First-principles data

Within DFT-r2SCAN, Rh₄CoAl₅ (space group P4/mmm) is found to have a volume of the unit cell of 128.6 Å³ and a number of formula units Z of 1. Within DFT-PBEsol, VMo₂N₃ (space group R32) is found to have a volume of the unit cell (hexagonal axes) of 169.2 Å³, a number of formula units Z of 3 and a volume per atom of 9.400 Å³. Within PET-MAD-S 1.6 (machine-learned potential), W₂CrMoO₁₂ (space group Imm2) is found to have a volume of the unit cell of 446.8 Å³ and a number of atoms in the cell of 32. Hf₆Al₇ (space group R3̄m) was studied in DFT-r2SCAN, where its volume of the unit cell (hexagonal axes, Z = 3) equals 708.2 Å³. Al₂TaNbO₈ (space group Immm) was studied in HISS+SOC, where its volume of the unit cell (24 atoms) equals 243.5 Å³ and its volume per atom equals 10.15 Å³. Within DFT-PBEsol, InBAl₂Sb₂P₂ (space group Pmm2) is found to have a volume of the unit cell (Z = 1) of 182.6 Å³. SrMn₂As₂ (space group P3̄m1) was studied in PET-OMat-S (machine-learned potential) (remark: not the ground state), where its volume of the unit cell (Z = 1) equals 106.1 Å³. Within PET-OMat-S (machine-learned potential), CdZn2STeSe (space group I212121) is found to have a volume of the unit cell of 564.9 Å³ and a number of atoms in the cell of 24.